DFT results

Within r2SCAN+D3(BJ), InGaTe2 [#156] is found to have a lowest optical phonon frequency at Γ (imaginary shown as negative) of 16.36 cm-1. Within DFT-r2SCAN, Co3Si [#221] is found to have a lowest optical phonon frequency at Γ (imaginary shown as negative) of 196.2 cm-1. Ta2IrCo3 [R-3m] was studied in DFT-PBEsol, where its lowest optical phonon frequency at Γ (imaginary shown as negative) equals -71.13 cm-1. Within HSE06+D3(BJ), Sc2SiGeTe6 [#146] is found to have a lowest optical phonon frequency at Γ (imaginary shown as negative) of 65.29 cm-1.